DFT results

We ran r2SCAN on CuAg3Zn12 (P4/mmm, #123) and found that its Cu 3d contribution to N(EF) in states per eV per Cu atom is 0.075, its Ag 4d contribution to N(EF) in states per eV per Ag atom is 0.050 and its Zn 3d contribution to N(EF) in states per eV per Zn atom is 0.006.

When Cs6IBr5 (C2/m) is calculated with r2SCAN+rVV10, the energy offset between the first and second valence bands is 0.00 eV.

When VCrMnAl (F-43m) is calculated with r2SCAN, the n(V 3d) per atom summed over filled states is 3.9, the EF-referenced center of mass of the occupied V 3d partial DOS is -2.13 eV, the n(Cr 3d) per atom summed over filled states is 5.2, the EF-referenced center of mass of the occupied Cr 3d partial DOS is -2.18 eV, the n(Mn 3d) per atom summed over filled states is 5.8 and the EF-referenced center of mass of the occupied Mn 3d partial DOS is -2.61 eV.

We ran r2SCAN on Ba(SCN)Cl (P21/m) and found that its square root of the per-axis mean-square displacement (MSD) of Ba at 0 K is 0.043 Å, its square root of the per-axis mean-square displacement (MSD) of C at 0 K is 0.068 Å, its square root of the per-axis mean-square displacement (MSD) of N at 0 K is 0.077 Å, its square root of the per-axis mean-square displacement (MSD) of S at 0 K is 0.065 Å and its square root of the per-axis mean-square displacement (MSD) of Cl at 0 K is 0.062 Å.

We ran r2SCAN on YPt9Sb2 (P4/mmm, #123) and found that its second-order elastic constant C11 is 257 GPa, its second-order elastic constant C12 is 167 GPa, its second-order elastic constant C13 is 176 GPa, its second-order elastic constant C33 is 253 GPa, its second-order elastic constant C44 is 58.1 GPa and its second-order elastic constant C66 is 34.3 GPa.

When NiSi2(111)/SiO2(101) [P41212] is calculated with r2SCAN+rVV10, the shortest film–substrate distance is 1.64 Å and the interface dipole barrier is -2.69 eV.

We ran r2SCAN on Ba5In2Sn5 (C2/m, #12) and found that its Bader volume averaged over Ba sites is 30.7 Å^3, its Bader volume averaged over In sites is 30.7 Å^3 and its Bader volume averaged over Sn sites is 44.8 Å^3.

We ran r2SCAN+rVV10 with HSE06 band edges on Cs2ZrCl6(100) with a TiN(100) overlayer (remark: this method failed a lab check: a barrier's change between two metals on one substrate) and found that its Schottky barrier to the conduction band is 0.648 eV and its Schottky barrier to the valence band is 4.28 eV.